DFT results

P6₃/mmc terbium(0001) on R-3m Ba₃Nb₂O₈(0001) was studied in r2SCAN+rVV10 with HSE06 band edges (remark: this method failed a lab check: a barrier's change between two metals on one substrate; 4f levels left out), where its electron barrier equals 1.60 eV and its hole barrier equals 4.59 eV.
a platinum(110) contact to indium monoselenide monolayer was studied in r2SCAN+rVV10 with HSE06 band edges (remark: this method failed a lab check: a barrier's change between two contacts, against spectra), where its electron barrier equals 0.605 eV and its hole barrier equals 1.81 eV.
Within r2SCAN with HSE06 band edges, a titanium silicon carbide contact to 4H-SiC(0001) (remark: this method failed its lab check) is found to have an electron barrier of 1.05 eV and a hole barrier of 2.08 eV. As measured, Ti3SiC2 on SiC (4H) has a Schottky barrier for holes of 0.46 eV (1e+20 carriers per cm³, annealed ohmic contact, Al-implanted p-type (Al concentration given), thermionic field emission fit, contact resistivity vs temperature).
Within r2SCAN+rVV10 with HSE06 band edges, I4/mmm diplatinum silicide (100) on Fm-3m magnesium silicide (111) (remark: this method failed a lab check: a barrier's change between two metals on one substrate) is found to have an electron barrier of 0.09 eV and a hole barrier of 0.45 eV.